First-principles data

sodium hexafluoroiridate(IV) (space group P42/mnm, no. 136) by r2SCAN → other spins edge below the valence band top 0.30 eV, other spins edge above the conduction band bottom 2.68 eV
Li2PaBr6 (space group P-31m, no. 162) by r2SCAN+rVV10 → other spins edge below the valence band top 2.37 eV, other spins edge above the conduction band bottom 0.39 eV
Na3GdCl6 (space group R3, no. 146) by r2SCAN+rVV10 → other spins edge below the valence band top 0.13 eV, other spins edge above the conduction band bottom 1.22 eV
CoHPO4·H2O (space group R-3) by r2SCAN+U → other spins edge below the valence band top 0.01 eV, other spins edge above the conduction band bottom 0.06 eV
monazite europium phosphate by r2SCAN → other spins edge below the valence band top 0.18 eV, other spins edge above the conduction band bottom 3.98 eV
C14H20CoN18S2 (space group P-1) by r2SCAN+rVV10 → other spins edge below the valence band top 0.45 eV, other spins edge above the conduction band bottom 1.53 eV
CrPS (space group P213) by r2SCAN → other spins edge below the valence band top 0.06 eV, other spins edge above the conduction band bottom 0.07 eV
Gd3Y13O24 (space group P1, no. 1) by r2SCAN → other spins edge below the valence band top 0.04 eV, other spins edge above the conduction band bottom 0.03 eV
KCuPuBr5 (space group C2/c, no. 15) by r2SCAN+U → other spins edge below the valence band top 0.07 eV, other spins edge above the conduction band bottom 1.77 eV
CsRb2UF6 (space group R3, no. 146) by r2SCAN+U → other spins edge below the valence band top 5.80 eV, other spins edge above the conduction band bottom 0.06 eV
NH4CuPO4·H2O (space group Pmn21) by r2SCAN+U+rVV10 → other spins edge below the valence band top 0.41 eV, other spins edge above the conduction band bottom 2.65 eV
Bi6MnTe10 (space group R-3m, no. 166) by r2SCAN+rVV10 → other spins edge below the valence band top 0.02 eV, other spins edge above the conduction band bottom 0.01 eV